At the DFT (r2SCAN) level, Sc₆Mg₂N (#225) shows a stiffness matrix element C11 of 104 GPa, a stiffness matrix element C12 of 45.4 GPa and a stiffness matrix element C44 of 64.6 GPa.
According to r²SCAN+U, Ba₄Mn₂O₇ (#64) has a stiffness matrix element C11 of 170 GPa, a stiffness matrix element C12 of 61.5 GPa, a stiffness matrix element C13 of 66.6 GPa, a stiffness matrix element C22 of 158 GPa, a stiffness matrix element C23 of 52.5 GPa and a stiffness matrix element C33 of 164 GPa.
At the DFT (r2SCAN) level, Ag₄Au (#12) shows a stiffness matrix element C44 of 39.7 GPa, a stiffness matrix element C55 of 31.7 GPa, a stiffness matrix element C66 of 21.4 GPa, a stiffness matrix element C15 of 4.1 GPa, a stiffness matrix element C25 of 10.7 GPa and a stiffness matrix element C35 of -15.9 GPa.
At the r²SCAN+rVV10 level, Na₃Bi (#225) shows a stiffness matrix element C11 of 26.8 GPa, a stiffness matrix element C12 of 19.7 GPa and a stiffness matrix element C44 of 26.4 GPa.